{"formula": "Al2GeSe", "sg": "I-42d, no. 122", "xc": "r2SCAN", "average total dielectric constant (electronic + ionic)": 12.2, "average polar phonon energy [meV]": 39, "average phonon energy ⟨ħω⟩ [meV]": 27}
{"formula": "BaCuScS3", "sg": "Cmcm", "xc": "r2SCAN", "average total dielectric constant (electronic + ionic)": 17.0, "average polar phonon energy [meV]": 35, "average phonon energy ⟨ħω⟩ [meV]": 23}